Simulation summary

lanthanum bismuth aluminum oxide (LaBiAl2O6) (Imm2) was studied in r²SCAN, where its phonon entropy at 50 K equals 15 J/(mol K), its phonon entropy at 100 K equals 50 J/(mol K), its phonon entropy at 200 K equals 125 J/(mol K), its phonon entropy at 298 K equals 192 J/(mol K), its phonon entropy at 600 K equals 341 J/(mol K) and its phonon entropy at 1000 K equals 462 J/(mol K).
Within r²SCAN, Ti3O3N2 (Cmc2_1) is found to have a phonon entropy at 50 K of 4.0 J/(mol K), a phonon entropy at 100 K of 22.4 J/(mol K), a phonon entropy at 200 K of 76.0 J/(mol K), a phonon entropy at 298 K of 126.4 J/(mol K), a phonon entropy at 600 K of 242.4 J/(mol K) and a phonon entropy at 1000 K of 338.4 J/(mol K).
Within r²SCAN, Ba3Sb2O6 (P-1) is found to have a phonon entropy at 50 K of 54 J/(mol K), a phonon entropy at 100 K of 135 J/(mol K), a phonon entropy at 200 K of 260 J/(mol K), a phonon entropy at 298 K of 349 J/(mol K), a phonon entropy at 600 K of 524 J/(mol K) and a phonon entropy at 1000 K of 660 J/(mol K).
Within r²SCAN, yttrium vanadium sulfide (YVS3) (Pnma) is found to have a phonon entropy at 50 K of 10.5 J/(mol K), a phonon entropy at 100 K of 39.0 J/(mol K), a phonon entropy at 200 K of 97.0 J/(mol K), a phonon entropy at 298 K of 140.0 J/(mol K), a phonon entropy at 600 K of 222.5 J/(mol K) and a phonon entropy at 1000 K of 285.5 J/(mol K).